Within LDA, B2 LuZn is found to have a bulk modulus of 83 GPa.
CuAg₅ (space group P6̄2m) was studied in r²SCAN, where its bulk modulus equals 109 GPa.
Mo₂Pd₃Pt₄ (space group C2/m) was studied in r²SCAN, where its bulk modulus equals 261 GPa.
Within r²SCAN, Y₂Co₃Ge₅ (space group Ibam) is found to have a bulk modulus of 123 GPa.